First-principles data

YCuW2O8 (P2/c); r²SCAN; Y-projected mean phonon frequency 170 cm-1; Cu-projected mean phonon frequency 113 cm-1; W-projected mean phonon frequency 192 cm-1; O-projected mean phonon frequency 459 cm-1
SrYScTe4 (P2/m); r2SCAN+rVV10; Sr-projected mean phonon frequency 107 cm-1; Y-projected mean phonon frequency 134 cm-1; Sc-projected mean phonon frequency 174 cm-1; Te-projected mean phonon frequency 98 cm-1